Mg₂ScPd₂ in C2/m
functional: PET-OMAD-S (machine-learned potential)
cell volume V: 173.3 Å³
number of atoms in the cell: 10

ThNiB₄ in P4/mmm
functional: r2SCAN meta-GGA
unit cell volume (6 atoms): 63.60 Å³

SrMgZnP₂ in P3m1
functional: LAK
volume of the unit cell (Z = 1): 111.0 Å³
volume per atom: 22.20 Å³

MgCdBr₄ in R-3m
functional: HSE06 hybrid DFT
volume of the conventional unit cell (hexagonal axes): 579.8 Å³
number of atoms in the cell: 18
volume per atom: 32.21 Å³

Zr₄GaZnC₂ in P-6m2
functional: PET-OMAD-S (machine-learned potential)
unit cell volume: 132.3 Å³
number of formula units Z: 1
volume per atom: 16.54 Å³

hexagonal BaTiO₃
functional: DFT (PBEsol)
unit-cell volume (30 atoms): 389.2 Å³

Cd₄HgO₅ in I4/m
functional: HSE06 hybrid DFT
unit cell volume (20 atoms): 265.6 Å³
volume per atom: 13.28 Å³

C₁₀H₁₀Br₄N₂Pt in C2/m
functional: rVV10
unit cell volume (Z = 2): 684.3 Å³